Calculated properties

Within r2SCAN+rVV10, KAgY2Br8 (P2/m) is found to have a mean electron effective mass of 1.60 electron masses.